Simulation summary

Q: What does DFT-r2SCAN give for Ba6ZrO8 (Fm-3m)?
A: The rms displacement along one axis at 0 K (Ba) is 0.040 Å, the rms displacement along one axis at 0 K (Zr) is 0.034 Å and the rms displacement along one axis at 0 K (O) is 0.064 Å.

Task: estimate the DFT-r2SCAN result for Na₁₄LiCuSi₁₆O₁₆N₁₆ (P1, triclinic).
Answer: computed band gap 3.83 eV